B2 HfRu [Pm-3m] was studied in MACE-MPA-0 (machine-learned potential), where its cell volume V (Z = 1) equals 34.14 Å³.
Within r²SCANh, monoclinic Tl6Mg5PdO16 [P2/m] is found to have a cell volume V of 356.2 Å³, a number of atoms in the cell of 28 and a volume per atom of 12.72 Å³.
Within r2SCAN, rhombohedral Dy2AuAl6Si4 [R-3m] (remark: not the ground state) is found to have a cell volume V (hexagonal axes) of 774.9 Å³, a number of atoms in the cell of 39 and a volume per atom of 19.87 Å³.
CaCu5-type lanthanum pentanickel was studied in r2SCAN, where its cell volume V (Z = 1) equals 83.88 Å³.
hexagonal TiMoSe4 [P-6m2] was studied in GFN1-xTB (tight binding) (remark: doubtful: it relaxed to a cell whose proportions differ from the given one's by over 8%), where its cell volume V (Z = 1) equals 119.0 Å³.
Within r²SCAN+rVV10, rhombohedral Rb4NaAt5 [R-3m] is found to have a cell volume V (hexagonal axes) of 1455 Å³ and a number of atoms in the cell of 30.
monoclinic MgPd2PtN3F3 [Pm] was studied in PBE, where its cell volume V equals 136.1 Å³ and its number of formula units Z equals 1.
tetragonal Ag4TiSe4 [I-42m] was studied in r2SCAN, where its cell volume V (Z = 2) equals 448.4 Å³.
Within PBE, ZrTiO4 [P-4m2] is found to have a cell volume V of 65.18 Å³, a number of atoms in the cell of 6 and a volume per atom of 10.86 Å³.
Within PET-OMat-S (machine-learned potential), tetragonal Sc4Zn [I4/mmm] is found to have a cell volume V (Z = 2) of 225.1 Å³.
rock-salt ZrC [Fm-3m] was studied in HSE06, where its cell volume V (8 atoms) equals 103.2 Å³ and its volume per atom equals 12.90 Å³.
hexagonal cadmium sulphide (CdS) [P6222] was studied in HSE06+D3, where its cell volume V equals 129.8 Å³ and its number of atoms in the cell equals 6.
Within r2SCAN, GaO [Imm2] is found to have a cell volume V of 123.2 Å³, a number of atoms in the cell of 8 and a volume per atom of 15.40 Å³.
Al2B2P3N [P3m1] was studied in PET-OMat-S (machine-learned potential), where its cell volume V equals 108.7 Å³ and its number of formula units Z equals 1.
monoclinic Sb8SeS5 [C2/m] was studied in r²SCAN+D3(BJ), where its cell volume V equals 744.3 Å³ and its number of formula units Z equals 2.
Within PET-MAD-S 1.6 (machine-learned potential), NiSi [Pmmn] is found to have a cell volume V (Z = 2) of 45.38 Å³ and a volume per atom of 11.35 Å³.